DFT results

formula	symmetry	method	result
HfWO$_{5}$	C2, monoclinic	r2SCAN	conventional cell volume 341.3 Å³; number of formula units Z 4
ZrTi$_{2}$Ru$_{3}$	P4/mmm, tetragonal	AM05	conventional cell volume 90.47 Å³; number of formula units Z 1
ReMoS$_{2}$Se$_{2}$	P3m1, trigonal	PBE+D3(BJ)	conventional cell volume (6 atoms) 108.9 Å³; volume per atom 18.15 Å³
LuInSn$_{2}$	P4/nmm, tetragonal	PET-OMAD-S (machine-learned potential)	conventional cell volume 192.8 Å³; number of formula units Z 2; volume per atom 24.10 Å³
RhCuAl	Fmmm, orthorhombic	PBE	conventional cell volume (Z = 8) 338.6 Å³
cubic Laves phase ZrMn$_{2}$	-	PBEsol	conventional cell volume 333.0 Å³; number of atoms in the cell 24
D019 WIr$_{3}$	-	r²SCAN+SOC	conventional cell volume (8 atoms) 115.5 Å³; volume per atom 14.44 Å³
CaSb$_{2}$O$_{4}$	I4/mmm, tetragonal	SCAN	conventional cell volume 209.3 Å³; number of formula units Z 2
DyCuOSe	P4/nmm, tetragonal	r2SCAN	conventional cell volume 130.1 Å³; number of formula units Z 2
Fe$_{2}$CoPt$_{2}$Ru$_{3}$	Pmm2, orthorhombic	PBEsol	conventional cell volume (8 atoms) 103.2 Å³
Cs$_{2}$ZnSiTe$_{4}$	I$\bar{4}$2m, tetragonal	r²SCAN+rVV10	conventional cell volume 575.8 Å³; number of formula units Z 2
Mg$_{4}$Rh$_{2}$Ag	R$\bar{3}$m, rhombohedral	r2SCAN	conventional cell volume (hexagonal axes, Z = 3) 365.6 Å³